Computed values

r²SCAN run on V₆FeIn (Pm3̄) finished: total magnetic moment = 1.01 μB/formula unit
r²SCAN run on Fe₇Co (C2/m) finished: total magnetic moment = 20.3 μB/formula unit
r2SCAN+rVV10 run on CrB-type VB finished: total magnetic moment = 0.00 μB/formula unit
r²SCAN run on Pr₃TmO₆ (R3̄) (remark: 4f moments left out) finished: total magnetic moment = 0.00 μB/formula unit